Simulation summary

We ran r²SCAN+rVV10 on C12H16N2OS (P-1) and found that its energy above hull is 125 meV/atom, its cohesive energy is 4.71 eV/atom and its density is 1.35 g/cm³.
When Na3Ga3VO8 (C2/m) is calculated with r²SCAN+U, the energy above hull is 56 meV/atom and the density is 4.65 g/cm³.
When AlMgRbF6 (Imma) is calculated with DFT-r2SCAN, the energy above hull is 0.0 meV/atom, the cohesive energy is 4.99 eV/atom and the density is 3.37 g/cm³.
When SnCa5S6 (C2/m) is calculated with DFT-r2SCAN, the energy above hull is 33 meV/atom, the cohesive energy is 4.72 eV/atom, the density is 3.01 g/cm³ and the formation energy with spin-orbit coupling is -2.096 eV/atom.
We ran r²SCAN+rVV10 on AuRbSe (Cmcm) and found that its energy above hull is 0.0 meV/atom, its cohesive energy is 3.26 eV/atom, its density is 6.40 g/cm³ and its formation energy with spin-orbit coupling is -0.800 eV/atom.
We ran r²SCAN+rVV10 on cubic cesium germanium bromide (Pm-3m) and found that its energy above hull is 8 meV/atom, its cohesive energy is 3.09 eV/atom and its density is 4.46 g/cm³.
We ran r²SCAN+rVV10 on UBi2Rb2Se6 (C2/m) and found that its energy above hull is 0.0 meV/atom, its cohesive energy is 3.72 eV/atom, its density is 5.80 g/cm³ and its formation energy with spin-orbit coupling is -1.032 eV/atom.
When V2Ba3Li2O7Cl4 (C2/m) is calculated with DFT-r2SCAN, the energy above hull is 0.0 meV/atom, the cohesive energy is 5.27 eV/atom and the density is 3.87 g/cm³.